First-principles data

compound, symmetry, case, functional, cleavage energy [meV/Å²], tensile surface stress averaged over directions [N/m]
SnTe2S6, "C2/m, no. 12", "(20-1)-oriented surface, outermost layer 2 S, subsurface S", r2SCAN+rVV10, 18.5, 0.2
Sb4S3, "R-3m, no. 166", "(0001)-oriented surface, outermost layer Sb, subsurface Sb and S", r2SCAN+rVV10, 26.7, 1.5
Mg2Ga2Se5, "P-3m1, no. 164", "(0001)-oriented surface, outermost layer Se, subsurface Ga", r2SCAN+rVV10, 16.0, 0.1
CrGeTe3, "R-3, no. 148", "(0001)-oriented surface, outermost layer 3 Te, subsurface Ge", r2SCAN+rVV10, 19.5, 0.1